Ge4AsP3 (space group I4mm) | HSE06 | conventional cell volume (16 atoms): 292.8 Å³